First-principles data

Calculations on AgSnSb in F-43m with GGA-PBEsol yield a lowest q = 0 optical phonon frequency ν_opt (minus sign if imaginary) of 77.02 cm^-1.